Simulation summary

When Al4LaSb5 (P3m1) is calculated with DFT-r2SCAN, the density ρ is 4.58 g/cc, the energy relative to competing phases is 121 meV atom⁻¹ and the E_coh per atom is 3.50 eV atom⁻¹. When Ga2Ge5La4 (P2/m) is calculated with DFT-r2SCAN, the λ_dip (reflectance) is 520 nm and the R_min at the reflectivity dip is 47 %. When IrLa2 (Cmc2_1) is calculated with DFT-r2SCAN, the NN La–Ir separation is 2.80 Å. When ordered Hg0.25Mg0.5Zn0.25Te (Pmm2) is calculated with MS1, the theoretical Eg^dir is 1.249 eV. We ran r2SCAN+rVV10 on SnGeOF2 (C2/m) and found that its constant-volume specific heat (Cv, 298 K) is 0.443 kJ/(kg K). We ran DFT-PBEsol on HfVRuNi (P4mm) and found that its average volume per atom is 14 A^3/atom. When Ag2Cl6Hf (R-3) is calculated with rev-vdW-DF2, the average volume per atom is 24 A^3/atom. When SiTe4Y5 (I4/m) is calculated with r2SCAN+rVV10, the E_form is -1.5 eV atom⁻¹. When Ta2Nb3W3 (Immm) is calculated with DFT-r2SCAN, the partial DOS of Ta 5d states at EF per eV and Ta atom is 0.84, the partial DOS of Nb 4d states at EF per eV and Nb atom is 0.57 and the partial DOS of W 5d states at EF per eV and W atom is 0.62. We ran r2SCAN+rVV10 on BrPSi (Pmn2_1) and found that its abs(CQ) for Br is 356 MHz and its highest Br NQR frequency is 178 MHz. We ran r2SCAN+U on Cr2O6Te (P4_2/mnm) and found that its one-dimensional r.m.s. amplitude of vibration of chromium atoms at 298 K is 0.052 Å, its one-dimensional r.m.s. amplitude of vibration of tellurium atoms at 298 K is 0.046 Å and its one-dimensional r.m.s. amplitude of vibration of oxygen atoms at 298 K is 0.068 Å. When Ga4Zr3 (Immm) ((001) biaxial strain, ε = -1%) is calculated with DFT-r2SCAN, the electronic DOS in a window of about ±0.2 eV centered on the Fermi energy is 0.409 states/eV per atom, the E_strain is 3.311 meV atom⁻¹ and the average in-plane normal stress (+ tensile, − compressive) is -2.735 GPa. We ran DFT-r2SCAN on the (101) surface plane of CaRh2YZn (Imm2) (top layer Ca, then 2 Rh) and found that its vacuum work function is 2.5 eV. We ran DFT-PBEsol on C3Ge2Si2Sn (P1) ((001) biaxial strain, ε = -1.2%) and found that its average volume per atom is 14 A^3/atom. We ran r2SCAN+rVV10 on a Pm-3m NbRh3(100)/Pbca PdS2(001) stack and found that its shortest interatomic distance across the interface is 2.36 Å and its interfacial dipole energy is -0.09 eV. When AlCaGaSe4 (P4/nbm) (calculated at 300 K) is calculated with r2SCAN+rVV10, the phononic part of the thermal conductivity is 2.5 W m⁻¹ K⁻¹, the lattice thermal conductivity κl in the absence of isotopic disorder is 2.5 W m⁻¹ K⁻¹, the lattice contribution to the thermal conductivity with 100 nm grains is 1.8 W m⁻¹ K⁻¹, the lattice thermal diffusivity (D_lat) is 1.6 mm²/s, the volumetric specific heat at constant volume is 1.56 MJ/(m³ K) and the Cv-weighted anharmonic phonon linewidth as % of frequency is 1.9.